Computed values

1. CaHf15C8N8(10-1) slab in Pm, no. 6: LDA surface energy per unit area 1.91 J/m^2